* α-BaZn2As2: DFT-r2SCAN percent change of axes for 1 percent of volume (a) 0.43, percent change of axes for 1 percent of volume (b) 0.31, percent change of axes for 1 percent of volume (c) 0.26